C3Ge3Si2 (#160) by GGA-PBEsol -> unit cell volume (hexagonal axes, 24 atoms) 347.6 Å³
LaFe2Si2 (#139) by GGA-PBE -> volume of the unit cell (Z = 2) 163.0 Å³, volume per atom 16.30 Å³
Zn2MgBr6 (P-3m1) by PET-OMAD-S (machine-learned potential) -> unit cell volume 248.0 Å³, number of atoms in the cell 9
hexagonal WSi2 (#180) by LDA -> unit cell volume (9 atoms) 117.7 Å³
antiperovskite Co3AlC by r²SCAN -> cell volume V (5 atoms) 50.21 Å³
Cs3Au2Br (#123) by r²SCAN -> unit cell volume 238.6 Å³, number of atoms in the cell 6
Mo2WSi6 (#21) by HSE -> unit cell volume (18 atoms) 237.8 Å³
YAl2CNO (R-3m) by GGA-PBEsol -> unit-cell volume (hexagonal axes) 437.0 Å³, number of atoms in the cell 36
TiNb2Al (#131) by GGA-PBEsol -> unit cell volume (8 atoms) 134.0 Å³
double perovskite Cs2NaInF6 by PBE0 -> cell volume V (40 atoms) 721.2 Å³, volume per atom 18.03 Å³
Nb2AsP (#44) by PET-OMAD-S (machine-learned potential) -> cell volume V 131.1 Å³, number of atoms in the cell 8, volume per atom 16.39 Å³
ScAu3 (P63/mmc) by GGA-PBE -> unit cell volume (Z = 2) 148.0 Å³
MoPtSi (#216) by LDA -> cell volume 199.4 Å³, number of atoms in the cell 12
RbCuNb3Cl9 (#2) by r²SCAN -> volume of the unit cell (28 atoms) 651.8 Å³
Ho3S4 (I-43d) by r²SCAN -> unit cell volume 562.8 Å³, number of atoms in the cell 28
C2H12Ga2N2 (#14) by r2SCAN+rVV10 -> cell volume 335.7 Å³, number of atoms in the cell 36, volume per atom 9.325 Å³